tetragonal AlTaV₂ (space group P4/mmm)
functional: r²SCAN
unscreened Drude plasma frequency ħω_p: 2.53 eV
minimum principal-axis bare plasma energy ħω_p,min: 2.30 eV
first (lowest) plasmon energy: 19.08 eV
absorptance averaged over the solar spectrum in the opaque limit: 46 %
VLT (10 nm film): 18 %
spectral width of the hyperbolic regime: 0.00 eV

monoclinic AuPd₂Sr₈ (space group C2/m)
functional: r²SCAN
bulk modulus: 20 GPa

monoclinic CaGeO₅Si (space group C2/c), substitutional N on the O site, at (0.19, 0.43, 0.91), Wyckoff 8f
functional: r²SCAN with HSE06 band edges
remark: further charges may be stable
photoluminescence linewidth at 300 K for recombination of a conduction-band electron with the defect in charge state 0: 0.81 eV

Ba2Bi2O2Te3 (space group C2/m), at 300 K
functional: r²SCAN+rVV10
third- to second-order force ratio F3/F2 in percent at classical thermal displacements: 20
4ph percentage of the scattering rate of heat-carrying modes: 14
wave-like tunneling share of κL in percent: 7

VHfS4 (space group P-6m2)
functional: r²SCAN+D3(BJ)
lowest optical phonon frequency at Γ (imaginary shown as negative): 25.27 cm-1

orthorhombic CrO₄W (space group Cmmm), temp. 600 K
functional: r²SCAN+U
50% quantile of the κL-weighted phonon frequency distribution: 102 cm-1
90% quantile of the κL-weighted phonon frequency distribution: 278 cm-1

orthorhombic Al₂Mo₃Nb₃ (space group Immm)
functional: MACE-MPA-0 (machine-learned potential)
formation enthalpy: -0.16 eV atom⁻¹

CsAuUTe3 (space group Cmcm)
functional: r²SCAN+rVV10 shifted to the HSE06 gap
calculated absorption onset energy minus bandgap: 0.36 eV
direct optical absorption coefficient α at λ = 589 nm: 6.7 per μm
ideal PCE at 0.5 μm absorber thickness (direct transitions only): 22.0 %

zeta-dimanganese nitride (space group Pbcn)
functional: r²SCAN
mean Bader basin volume V_Bader of Mn: 11.5 Å^3
mean Bader basin volume V_Bader of N: 10.2 Å^3

rhombohedral magnesium hafnate (MgHfO₃) (space group R3c)
functional: r²SCAN
band center of the strongest IR absorption: 408 cm-1
integrated intensity of the strongest infrared absorption band: 1116 km/mol
total infrared absorption intensity: 4693 km/mol
maximum polar-mode LO frequency ωLO: 745 cm-1

cubic boron nitride (BN) (space group F-43m), defect pair of substitutional Mg on the B site and a B monovacancy
functional: r²SCAN
remark: Mg_B–v_B(0) can rearrange into a lower defect; Mg_B–v_B can rearrange into a lower defect
acceptor ionization energy (0/-): 1.08 eV

Au2AgSn2 (space group P-3m1), on the lattice of Pd2AgSn2
functional: LDA
remark: doubtful
DOS within ~0.2 eV of EF: 0.327 states/eV per atom

hexagonal zinc metatitanate, gap: HSE06, wavelength: 589, thickness: 500
functional: r²SCAN with independent particles and HSE06's gap, at long wavelengths
static refractive index in the independent-particle approximation: 2.19
static birefringence Δn (IPA): 0.142

triclinic C₈H₁₂P₄ (space group P-1)
functional: r²SCAN+D3(BJ)
remark: doubtful
hole effective mass mh* harmonically averaged over directions: 1.336 m_e

zinc blende gallium(III) phosphide, interstitial Ru (Ruᵢ) diffusion, charge state +2
functional: RPA+ on r²SCAN's orbitals
remark: At the highest saddle the closed shell isn't the lowest electronic state; If the spin changes on the way, to 2 unpaired electrons, the barrier in r2SCAN in the smaller cell could be as low as 1.57 eV; r2SCAN's gap at that k-point is only 0.33 eV in one structure, and the RPA is unsure at small gaps
3D migration barrier: 1.81 eV

monoclinic F₆K₃Rb₂Tl (space group C2/m)
functional: r²SCAN
number of electrons in occupied 6p states per Tl atom: 0.5
centroid of the occupied Tl 6p PDOS (E_VBM = 0): -2.33 eV
number of electrons in occupied 2p states per F atom: 5.8
centroid of the occupied F 2p PDOS (E_VBM = 0): -1.75 eV

monoclinic PbRb₂S₄Sn₂ (space group C2/m)
functional: r²SCAN + SOC
hole-band spin splitting: 0.00 meV
spin-splitting parameter α of the valence band: 0.00 eV Å
conduction band spin-splitting energy: 0.00 meV
spin-splitting coefficient α for conduction electrons: 0.00 eV Å

hexagonal MgSnSr (space group P6₃mc)
functional: r²SCAN
absorption cross section per unit volume of a small sphere in water from 400 to 700 nm: 13 μm²/μm³
absorption cross section per unit volume of a small sphere in water from 700 to 1350 nm: 1.1 μm²/μm³

Co2RuIr2 (space group P-3m1)
functional: r²SCAN
mean Bader basin volume V_Bader of Co: 11.0 Å^3
mean Bader basin volume V_Bader of Ru: 12.7 Å^3
mean Bader basin volume V_Bader of Ir: 15.0 Å^3

orthorhombic VW₂ (space group Fmmm)
functional: r²SCAN
spectral width of the hyperbolic regime: 0.00 eV
average interband dielectric loss factor ε″ over the 800–2500 nm band: 33

Li4ZnP2 (space group R3m)
functional: r²SCAN+rVV10, at 300 K with vibrations
V(300 K) from r2SCAN with phonon contributions: 14.42 Å³/atom

cubic AgCuLaMg (space group F-43m)
functional: r²SCAN
number of electrons in occupied 4d states per Ag atom: 9.7
occupied Ag 4d band center relative to the Fermi level: -5.15 eV

arsenopyrite-type rhodium diantimonide
functional: HSE06 + SOC
Seebeck coefficient S of the undoped material at 300 K along the principal axis of lowest conductivity: 240 μV/K
Seebeck coefficient S of the undoped material at 600 K along the principal axis of lowest conductivity: 152 μV/K
Seebeck coefficient S of the undoped material at 900 K along the principal axis of lowest conductivity: 123 μV/K

tetragonal Ga₃Mn₂ (space group P4/m)
functional: PBEsol+DMFT at 600 K with a fixed double counting
percentage of magnetic-ion-derived states at the poorer edge of the DMFT gap Eg, reported as 0 if Eg is zero or set by a wide band: 0.00 %
mean long-time local moment on manganese in dynamical mean-field theory: 2.83 Bohr magnetons

Al2O3 (space group Pbcn), Ti on Al's site
functional: r²SCAN with HSE06 band edges
no. of unpaired electrons for defect charge +1: 0.00
no. of unpaired electrons for defect charge 0: 1
no. of unpaired electrons for defect charge -1: 2

tetragonal LaNi₄Sb₂ (space group P4₂/mnm)
functional: r²SCAN
bulk modulus: 119 GPa

TaTi2 (space group Fd-3m)
functional: LDA
remark: doubtful
volume per atom: 16.1 Å³/atom

FeNbTe3 (space group P21/m)
functional: r²SCAN+rVV10
vibrational free energy at 50 K: 25 meV per atom
vibrational free energy at 100 K: 20 meV per atom
vibrational free energy at 200 K: -4 meV per atom
vibrational free energy at 298 K: -39 meV per atom
vibrational free energy at 600 K: -189 meV per atom
vibrational free energy at 1000 K: -448 meV per atom

tetragonal BiCdHSr (space group P4/nmm)
functional: r²SCAN
single-crystal elastic constant C11: 86.5 GPa
single-crystal elastic constant C12: 15.6 GPa
single-crystal elastic constant C13: 23.6 GPa
single-crystal elastic constant C33: 42.3 GPa
single-crystal elastic constant C44: 20.7 GPa
single-crystal elastic constant C66: 15.3 GPa

orthorhombic Au₂La₂Sn (space group Immm)
functional: r²SCAN
unscreened Drude plasma frequency ħω_p: 3.85 eV
minimum principal-axis bare plasma energy ħω_p,min: 3.38 eV
first (lowest) plasmon energy: 12.26 eV
localized surface plasmon resonance quality factor −ε1/ε2 at 633 nm: 0.34
absorptance averaged over the solar spectrum in the opaque limit: 42 %
VLT (10 nm film): 32 %

tetragonal BaHf₂O₇Zn₂ (space group I4/mmm)
functional: r²SCAN
number of electrons in occupied 2p states per O atom: 5.1
centroid of the occupied O 2p PDOS (E_VBM = 0): -2.33 eV

monoclinic InMg₂Zr (space group C2/m)
functional: HSE12s
volume per atom: 21.4 Å³/atom